DFT results

tantalum diarsenide (I4/mmm, tetragonal) by MACE-MPA-0 (machine-learned potential) => volume of the conventional unit cell (6 atoms) 101.9 Å³
Sr2Pd5Cd5 (P-6m2) by DFT-PBEsol => unit cell volume (12 atoms) 249.2 Å³